First-principles data

Calculations on rhombohedral Sc$_2$CoZn$_3$ (space group R$\bar{3}$m) with DFT (r2SCAN) yield an ε$_2$^inter(3 eV) of 11 and an ε$_2$^inter(5 eV) of 7.4.

Calculations on tetragonal Sr$_2$RuAgN (space group P4/mmm) with DFT (r2SCAN) yield an ε$_2$^inter(3 eV) of 6.2 and an ε$_2$^inter(5 eV) of 4.2.

Calculations on monoclinic Y$_8$C$_4$O$_3$ (space group C2/m) with DFT (r2SCAN) yield an ε$_2$^inter(3 eV) of 5.3 and an ε$_2$^inter(5 eV) of 4.8.

Calculations on tetragonal CaZnGa$_6$ (space group P4/mmm) with DFT (r2SCAN) yield an ε$_2$^inter(3 eV) of 22 and an ε$_2$^inter(5 eV) of 5.3.

With DFT (r2SCAN), we obtain for tetragonal Sr$_2$Pd$_3$Ga$_4$Al (space group P$\bar{4}$m2) an ε$_2$^inter(0.5 eV) of 89, an ε$_2$^inter(0.75 eV) of 43, an ε$_2$^inter(1 eV) of 35, an ε$_2$^inter(1.25 eV) of 23, an ε$_2$^inter(1.5 eV) of 19 and an ε$_2$^inter(2 eV) of 9.2.

With DFT (r2SCAN), we obtain for hexagonal Y$_6$PdSi$_2$ (space group P$\bar{6}$2m) an ε$_2$^inter(3 eV) of 11 and an ε$_2$^inter(5 eV) of 7.1.

Calculations on hexagonal LaAu$_6$Al$_4$ (space group P$\bar{6}$m2) with DFT (r2SCAN) yield an ε$_2$^inter(0.5 eV) of 79, an ε$_2$^inter(0.75 eV) of 56, an ε$_2$^inter(1 eV) of 38, an ε$_2$^inter(1.25 eV) of 33, an ε$_2$^inter(1.5 eV) of 30 and an ε$_2$^inter(2 eV) of 19.

Calculations on tetragonal ZrCu$_4$Zn$_8$ (space group I4/mmm) with DFT (r2SCAN) yield an ε$_2$^inter(3 eV) of 14 and an ε$_2$^inter(5 eV) of 7.2.

Calculations on tetragonal SrCa$_2$YRh (space group P4/mmm) with DFT (r2SCAN) yield an ε$_2$^inter(0.5 eV) of 36, an ε$_2$^inter(0.75 eV) of 42, an ε$_2$^inter(1 eV) of 27, an ε$_2$^inter(1.25 eV) of 23, an ε$_2$^inter(1.5 eV) of 15 and an ε$_2$^inter(2 eV) of 11.

With DFT (r2SCAN), we obtain for tetragonal Sc$_5$Mg$_4$Ag (space group P4/mmm) an ε$_2$^inter(0.5 eV) of 40, an ε$_2$^inter(0.75 eV) of 24, an ε$_2$^inter(1 eV) of 18, an ε$_2$^inter(1.25 eV) of 18, an ε$_2$^inter(1.5 eV) of 19 and an ε$_2$^inter(2 eV) of 16.

With r2SCAN+rVV10, we obtain for monoclinic AgAuTe (space group C2/m) an ε$_2$^inter(0.5 eV) of 5.1, an ε$_2$^inter(0.75 eV) of 3.9, an ε$_2$^inter(1 eV) of 2.4, an ε$_2$^inter(1.25 eV) of 2.0, an ε$_2$^inter(1.5 eV) of 4.9 and an ε$_2$^inter(2 eV) of 11.

Calculations on cubic Ba$_3$Pd$_4$In$_4$ (space group I$\bar{4}$3m) with DFT (r2SCAN) yield an ε$_2$^inter(0.5 eV) of 79, an ε$_2$^inter(0.75 eV) of 53, an ε$_2$^inter(1 eV) of 38, an ε$_2$^inter(1.25 eV) of 19, an ε$_2$^inter(1.5 eV) of 15 and an ε$_2$^inter(2 eV) of 9.1.